Calculated properties

compound	space group	case	functional	remark	E$_f$ [eV]
ZrSn$_3$SSe$_7$	P1	Sn$_\text{i}$ (q = 0), 24-atom supercell, referenced to the pure elements	N12	doubtful: it includes the strain energy of another functional's geometry	-0.5
Hf2TiS2Se4	P-3m1	neutral Ti-on-Hf antisite, 36-atom cell, from the pure elements	rVV10	-	0.5